With r²SCAN+rVV10, we obtain for P2O3 [P21/c] a hole density of states mass of 1.7 m_e, an effective density of valence states at 300 K of 5.3e+19 per cm³ and a distance to the next valence band of 0.14 eV.
Calculations on I2 Nb1 Se1 Te1 [C2/m, #12] with r²SCAN+rVV10 yield a hole density of states mass of 2.5 m_e, an effective density of valence states at 300 K of 9.8e+19 per cm³ and a distance to the next valence band of 0.47 eV.
With r²SCAN+rVV10, we obtain for BeHI [Cmc21] a hole density of states mass of 2.5 m_e, an effective density of valence states at 300 K of 9.7e+19 per cm³ and a distance to the next valence band of 0.07 eV.
Calculations on Al1 Br1 Cl4 Sn1 [C2/m, #12] with r²SCAN+rVV10 yield a hole density of states mass of 2.2 m_e, an effective density of valence states at 300 K of 8.3e+19 per cm³ and a distance to the next valence band of 0.22 eV.
Calculations on Bi1 In1 S2 Se1 [P21/m, #11] with r²SCAN+rVV10 yield a hole density of states mass of 2.5 m_e, an effective density of valence states at 300 K of 9.7e+19 per cm³ and a distance to the next valence band of 0.00 eV.
With r²SCAN+rVV10, we obtain for Cl3 Zr1 [C2/m, #12] a hole density of states mass of 4.3 m_e and an effective density of valence states at 300 K of 2.2e+20 per cm³.
Calculations on Br2 F4 Re1 Tl2 [C2/m, #12] with r²SCAN+rVV10 yield a hole density of states mass of 20 m_e, an effective density of valence states at 300 K of 2.3e+21 per cm³ and a distance to the next valence band of its spin of 0.23 eV.
With r²SCAN+U+rVV10, we obtain for Cr2 O5 [P-1, #2] a hole density of states mass of 8.2 m_e, an effective density of valence states at 300 K of 5.9e+20 per cm³ and a distance to the next valence band of its spin of 0.03 eV.